First-principles data

* Mg2NiCr3S8 in R-3m: hybrid DFT (HSE06) calculated E_g (one spin channel) 2.38 eV